Ag2Te2Se (space group P-1) by r2SCAN+rVV10 -> Ag 4d orbital occupancy per atom 9.8, EF-referenced center of mass of the occupied Ag 4d partial DOS -4.37 eV, Te 5s orbital occupancy per atom 1.9, EF-referenced center of mass of the occupied Te 5s partial DOS -11.25 eV, Te 5p orbital occupancy per atom 4.3, EF-referenced center of mass of the occupied Te 5p partial DOS -3.00 eV
PbZrO3 (space group Pbam), Fe(Zr) defect by DFT-HSE06 -> emission FWHM at room temperature for hole capture in charge state -2 0.66 eV
LaPdZnGe2 (space group I-4m2), -1% isotropic strain within the (110) plane by DFT-r2SCAN -> mean atomic volume 19 Å³ per atom
CsAlBiH (space group P3m1) by DFT-PBEsol -> bulk modulus 24 GPa
CuPd(110) on O-ended PdCoO2(0001) (delafossite structure) by r2SCAN+rVV10 -> ideal work of separation 2.83 J m-2, metal–substrate work of adhesion Wa (not exceeding 2σ_metal) 2.83 J m-2, wetting angle θ 63 °, metal–substrate distance 1.94 angstrom
VRu2Zn (space group Cmcm) by DFT-r2SCAN -> vanadium electric field gradient (Vzz) -2.12 ×10²¹ V/m², (Vxx − Vyy)/Vzz at the V site 0.31, abs(CQ) for V 2.66 MHz, maximum vanadium nuclear quadrupole resonance (NQR) frequency 0.565 MHz, ruthenium electric field gradient (Vzz) 3.27 ×10²¹ V/m², (Vxx − Vyy)/Vzz at the Ru site 0.65
BaRuCl6 (space group C2/c), evaluated at temperature T = 300 K by r2SCAN+rVV10 -> third- to second-order force ratio F3/F2 in percent at classical thermal displacements 19, Γ_4ph as a percentage of Γ_total for heat-carrying phonons 15, 100 × κC/(κP + κC) 13
Rb2KPuF6 (space group C2/m) by r2SCAN+U -> abs(CQ) for K 1.51 MHz, maximum potassium nuclear quadrupole resonance (NQR) frequency 0.768 MHz